Simulation summary

W<sub>2</sub>CoB<sub>2</sub> in #71; the Boltzmann equation for a metal (r2SCAN, scaled by Ziman's formula, with PBEsol's spin-orbit correction); Ziman resistivity ρ<sub>e</sub>-ph at T = 77 K (r²SCAN plus SOC correction, if any): 2.01 uOhm cm